Simulation summary

Y3ZnIn2 intermetallic [P-3m1, no. 164]
functional: r²SCAN
volume-normalised absorption cross-section of a small spherical particle in water over 400–700 nm: 14 μm²/μm³
volume-normalised absorption cross-section of a small spherical particle in water over 700–1350 nm: 3.6 μm²/μm³

barium gadolinium chloride (BaGdCl5) [C2/c, no. 15]
functional: r2SCAN+rVV10 shifted to the HSE06 gap
refractive index at 589 nm at 43° to the c axis: 1.83
principal refractive index at 589 nm (46° from a): 1.86
refractive index along the b axis at 589 nm: 1.86

Y5C [R-3m]
functional: r²SCAN
formation energy per atom: -0.21 eV/atom

AlB2 [P6/mmm]
functional: r²SCAN
maximum phonon energy: 130 meV

praseodymium cobalt platinum oxide (Pr2CoPtO6) [P2_1/c, no. 14]
functional: r2SCAN+U
Co-site m_spin magnitude (incl. SOC, excl. 4f moments): 2.57 μB

CuAl intermetallic [Pnma, no. 62], (001) face, CuAl-terminated, with CuAl beneath
functional: r²SCAN
direction-averaged surface stress (tensile positive): -0.2 N/m

tantalum molybdenum arsenide (Ta4MoAs4) [I4/m, no. 87]
functional: r²SCAN
remark: metallic, and in good metals electrons carry most of the heat
B/G: 1.71
longitudinal wave velocity: 4.67 km/s
shear wave velocity: 2.68 km/s
average elastic wave velocity vm: 2.98 km/s
Debye temperature TD: 337 K
minimum lattice thermal conductivity κ_min: 0.81 W/m-K

L12 Pt3Ag [Pm-3m], Y substituting for Ag, 12.5% Y
functional: r²SCAN
mean density of states in a window of roughly ±0.4 eV centred on EF: 0.825 states/eV per atom

FeIr5Al4 intermetallic [P4/mmm, no. 123]
functional: r²SCAN
saturation magnetic polarisation Js: 0.37 T
spin polarisation at the Fermi level: -27 %

C8H8Cl2N4Zn [Ccce]
functional: r2SCAN+rVV10
hull distance: 248 meV/atom
crystal binding energy relative to isolated atoms: 4.69 eV/atom
ρ_calc: 1.85 g cm⁻³

barium aluminum fluoride (Ba3Al2F12) [Pnnm, no. 58], point defect V_F, at (x, y, z) = (0.04, 0.86, 0), Wyckoff 4g
functional: r2SCAN with HSE06 band edges
zero-phonon energy for hole capture at a centre of charge 0: 7.13 eV
reorganisation energy λ for hole capture by a centre of charge 0: 1.37 eV
mean energy of the phonons coupled to hole capture by a centre of charge 0: 32 meV
S (Huang–Rhys, lower bound) for h⁺ capture at q = 0: 42.2
classical activation barrier to radiationless hole capture at a centre of charge 0: 6.05 eV
emission peak energy for radiative hole capture in charge state 0: 5.76 eV

Rb3SbSe3 [P2_13, no. 198]
functional: r2SCAN+rVV10
elastic stiffness constant C11: 26.4 GPa
elastic stiffness constant C12: 8.9 GPa
elastic stiffness constant C44: 7.1 GPa